| formula | symmetry | case | experimental value | method | remark | result |
|---|---|---|---|---|---|---|
| Ag₂SO₃ | P2₁/c, no. 14 | substitutional N impurity at the O site (N_O), 4e position (0.16, 0.62, 0.13), grown under conditions most conducive to this defect | - | r2SCAN with HSE06 band edges | - | ΔEf(q = +1) with the Fermi energy at the VBM 2.63 eV; ΔEf(q = 0) with the Fermi energy at the VBM 3.14 eV; ΔEf(q = -1) with the Fermi energy at the VBM 4.29 eV |
| A15 Nb3Sn | Pm-3n | - | - | PBEsol+DMFT | - | maximum dynamically screened moment of a d shell in the paramagnetic state 0.176 μ_B; maximum instantaneous local moment of a d shell 1.745 μ_B; ratio of the quasiparticle effective mass to the band mass 1.133 |
| Hf₆GeSb₂ | P6̄2m, no. 189 | - | - | DFT (r2SCAN) | - | bulk modulus K 132 GPa |
| hexagonal Y(OH)3 | P63/m | - | - | DFT (r2SCAN) | - | Y-site Vzz -4.42 ×10²¹ V/m²; quadrupole asymmetry parameter for yttrium 0.00; O-site Vzz 12.7 ×10²¹ V/m²; quadrupole asymmetry parameter for oxygen 0.05; size of the O NMR quadrupolar coupling CQ 7.87 MHz; highest zero-field quadrupole resonance frequency of the O nuclei 2.36 MHz |
| Fm-3m Ba2MgWO6(110) on Cmc21 BaMgF4(010) | - | - | - | r2SCAN+rVV10 with HSE06 band edges | - | valence-band offset (Ba₂MgWO₆ minus BaMgF₄) 3.39 eV; conduction-band offset (Ba₂MgWO₆ minus BaMgF₄) -1.79 eV |
| NaSi₃As | R3m, no. 160 | temperature: 300 | - | Boltzmann equation in PET-MAD, on a structure that the potential relaxed and DFT didn't | - | relative coherence contribution to the lattice thermal conductivity at 300 K (BTE, machine-learned potential) 2.10 %; 4-phonon scattering normalised by total scattering for heat-transporting modes at 300 K (phonon Boltzmann equation, MLFF) 16.6 %; cutoff MFP giving half of the total lattice thermal conductivity at 300 K by the BTE with a machine-learned force field 18.6 nm; MLIP lattice thermal conductivity in the a direction at 300 K from the phonon BTE 8.18 W m⁻¹ K⁻¹; BTE-calculated LTC along the b axis at 300 K using a machine-learning force field (MLFF) 8.18 W m⁻¹ K⁻¹; κph ∥ c (300 K, BTE, ML potential) 0.66 W m⁻¹ K⁻¹ |
| alpha-quartz SiO₂ | P3₂21, no. 154 | - | bulk modulus = 36.5 GPa (quartz) | DFT (r2SCAN) | - | pressure shift rate of the highest-frequency vibrational mode -3.4 cm-1/GPa; γi of the highest-frequency mode -0.11; minimum mode Grüneisen parameter for frequencies at or above 50 cm-1 -0.52; bulk modulus of elasticity 39 GPa |
| GaMgAgSe₃ | Cm, no. 8 | - | - | hybrid DFT (HSE06) | - | calculated E_gap 1.26 eV |
| PtIn2 | Fm-3m | +4.5% shear strain between [110] and [001] | - | hybrid DFT (HSE06) | - | lowest zone-center optical phonon frequency (negative if imaginary) 128.8 cm^-1 |
| Zr₅HfC₄ | C2/m, no. 12 | - | - | DFT (r2SCAN) | - | maximum ρλ over the transport axes 50.7 ×10⁻¹⁶ Ω m² |
| AcYK₂Te₄ | P2/m, no. 10 | - | - | hybrid DFT (HSE06) | - | calculated minimum direct energy gap 2.21 eV; calculated band-gap energy (incl. SOC) 1.88 eV; calculated lowest direct bandgap including spin-orbit interaction 1.90 eV |
| CaRh2Ga | P63/mmc | - | - | DFT (r2SCAN) | - | interband ε2 at 3 eV 7.6; interband ε2 at 5 eV 5.6 |
| CsNa₃P₄O₁₂·4H₂O | Imm2, no. 44 | conduction-band electrons | - | r2SCAN with spin–orbit coupling | - | Seebeck coefficient at 300 K and a carrier concentration of 1e+18 cm⁻³ -414 μV K⁻¹; Seebeck coefficient at 300 K and a carrier concentration of 1e+19 cm⁻³ -222 μV K⁻¹; Seebeck coefficient at 300 K and a carrier concentration of 1e+20 cm⁻³ -73 μV K⁻¹ |
| minium (Pb₃O₄) | - | substitutional Cl impurity at the O site (Cl_O), 8h site at (0.09, 0.63, 0) | - | r2SCAN with HSE06 band edges | - | number of unpaired electrons (q = +1) 0.00; number of unpaired electrons (q = 0) 1; number of unpaired electrons (q = -1) 0.00 |
| TcTaSi | P6̄2m, no. 189 | - | - | DFT (r2SCAN) | - | interband ε2 at 3 eV 29; interband ε2 at 5 eV 11 |
| CeO₂H₂F | P2₁/m, no. 11 | - | - | r2SCAN+U shifted to the HSE06 gap | - | long-wavelength limit of the optical refractive index n∞ 1.67; optical permittivity ε_opt 2.79; index of refraction at 589 nm 1.69; Δn(λ → ∞) 0.015; birefringence at a wavelength of 589 nm 0.018; Abbe number Vd 61 |
| TaRh3 | R-3m | - | - | DFT (r2SCAN) | - | volume-normalized absorption cross section of a small nanosphere in water (400–700 nm) 6.2 μm²/μm³; volume-normalized absorption cross section of a small nanosphere in water (700–1350 nm) 4.3 μm²/μm³ |
| AsSF | P2₁/m, no. 11 | vacant F site (Va_F) | - | hybrid DFT (HSE06) | further charges may be stable | (0/1+) CTL above the VBM 1.35 eV; (0/1+) CTL below the CBM 2.09 eV; (1-/0) CTL above the VBM 2.42 eV; (1-/0) CTL below the CBM 1.02 eV |
| Co₃P₂ | P4̄m2, no. 115 | - | - | DFT (r2SCAN) | - | P-site Vzz 4.07 ×10²¹ V/m²; quadrupole asymmetry parameter for phosphorus 0.27 |
| Au₃Pt₃Hf₂ | R32, no. 155 | - | - | DFT (r2SCAN) | - | g(EF) 0.41 per eV per atom |
| Au₆Pd₂Y | C2/m, no. 12 | - | - | DFT (r2SCAN) | - | interband ε2 at 0.5 eV 65; interband ε2 at 0.75 eV 42; interband ε2 at 1 eV 35; interband ε2 at 1.25 eV 26; interband ε2 at 1.5 eV 20; interband ε2 at 2 eV 15 |
| FeMg₃Sc₄ | P4/mmm, no. 123 | - | - | DFT (r2SCAN) | - | largest spin magnetic moment in an atom-centered sphere 2.18 μ_B |
| Au₂CuTi₂ | C2/m, no. 12 | - | - | DFT (r2SCAN) | - | plasma frequency 2.14 eV; vF,rms 2.33 ×10⁵ m/s; ρλ 28.3 ×10⁻¹⁶ Ω m²; min. plasma freq. 1.96 eV; Drude plasma energy (maximum over directions) 2.31 eV; product of bulk resistivity and mean free path (ρ0λ) along the optimal axis 21.2 ×10⁻¹⁶ Ω m² |
| MoCu₅O₄ | P1̄, no. 2 | - | - | DFT (r2SCAN) | - | heat of formation -0.96 eV/atom |
| Ba2IrAuZn6 | Fm-3m | - | - | DFT (r2SCAN) | - | average QTAIM charge of Ba 1.26 e; average QTAIM charge of Ir -1.41 e; average QTAIM charge of Au -1.35 e; average QTAIM charge of Zn 0.04 e |
| Rh₂CoY₂Ge | C2/m, no. 12 | - | - | DFT (r2SCAN) | - | mean interatomic distance between rhodium and its 12 nearest neighbouring atoms 2.856 Å; mean interatomic distance between cobalt and its 12 nearest neighbouring atoms 2.852 Å |
| TiCsSeS₂ | P1̄, no. 2 | (100) surface plane, 5.4 Å thick film | - | hybrid DFT (HSE06) | - | surface IP 5.42 eV |
| Ti4Mo2C3P3 | C2/c | - | - | DFT (r2SCAN) | - | mean Bader atomic volume of titanium 8.5 Å³; mean Bader atomic volume of molybdenum 12.5 Å³; mean Bader atomic volume of carbon 11.9 Å³; mean Bader atomic volume of phosphorus 18.3 Å³ |
| SnAuAg₄ | C2/m, no. 12 | - | - | WC | doubtful: it includes the strain energy of another functional's geometry | enthalpy of mixing ΔH_mix from the C2/m end members Ag₅Sn and Au₅Sn -21.34 meV/atom |
| C₆H₇Br₂NO | P2₁/c, no. 14 | - | - | r2SCAN+rVV10 shifted to the HSE06 gap | - | long-wavelength limit of the optical refractive index n∞ 1.69; optical permittivity ε_opt 2.85; index of refraction at 589 nm 1.71; Δn(λ → ∞) 0.164; birefringence at a wavelength of 589 nm 0.176; Abbe number Vd 44 |
| Rh₃TiLa₂Ge₄ | P4̄m2, no. 115 | - | - | DFT (r2SCAN) | - | minimum Rh–Ge interatomic distance 2.48 Å; minimum Ti–Ge interatomic distance 2.60 Å; minimum La–Ge interatomic distance 3.26 Å |
| OsCa₃LiO₆ | R3̄c, no. 167 | - | - | DFT (r2SCAN) | - | heat of formation -2.52 eV/atom |